First-principles data

Compound; Symmetry; Functional; Result
Tl₂BO₄F; P3̄m1; r²SCAN+rVV10; "volume of the unit cell 135.1 Å³; number of atoms in the cell 8"
Al₃B₃N₃SbP₂; P31m; r2SCAN; "volume of the unit cell 148.0 Å³; number of formula units Z 1; volume per atom 12.33 Å³"
La₃Si₂CO₉F₃; Amm2; r2SCAN; "volume of the unit cell 474.2 Å³; number of formula units Z 2"
CuRe₈Te₈Se₈Cl₃₁; P1; HSE06+D3; "volume of the unit cell (56 atoms) 1454 Å³; volume per atom 25.97 Å³"
Hg₂SSe; R3̄m; PBE; "volume of the unit cell (hexagonal axes) 276.6 Å³; number of formula units Z 3; volume per atom 23.05 Å³"
Ga₂Al₂P₃As; Pm; GFN1-xTB (tight binding); "volume of the unit cell 352.6 Å³; number of formula units Z 2"
ScGe₂TaO₆; Fm3̄m; PBE; "volume of the unit cell 522.9 Å³; number of atoms in the cell 40"
Ba₂AsF; Fdd2; r²SCAN+rVV10; volume of the unit cell (Z = 8) 1018 Å³
TiGeMoO₆; P4̄2₁m; r²SCAN+U; "volume of the unit cell 565.9 Å³; number of formula units Z 6; volume per atom 10.48 Å³"
Cu₅Ga; Cmmm; PET-OMat-S (machine-learned potential); volume of the unit cell (Z = 2) 147.8 Å³
Na₄Ag₂Br₃Cl₃; Amm2; r2SCAN; volume of the unit cell (24 atoms) 567.1 Å³
chalcopyrite LiAlTe₂; -; r²SCAN+rVV10; "volume of the unit cell 474.4 Å³; number of atoms in the cell 16"